With r2SCAN+SOC, we obtain for V4SbSe8 [I-4m2] a κ (magnetic hardness) of 1.11, an upper limit of the energy product of 18 kJ/m³ and a spin-only saturation magnetization μ₀M_s of 0.30 T. Calculations on Fe₅Co₂ [C2/m, monoclinic] with r2SCAN+SOC yield a κ (magnetic hardness) of 0.15 and a spin-only saturation magnetization μ₀M_s of 2.49 T. Calculations on CoNi [Pmmn, orthorhombic] with r2SCAN+SOC yield a κ (magnetic hardness) of 0.42, an upper limit of the energy product of 367 kJ/m³ and a spin-only saturation magnetization μ₀M_s of 1.42 T. Experiment gives Co0.5Ni0.5 (alloy, fcc, Fm-3m) a saturation moment per atom of 1.173 μB (298 K).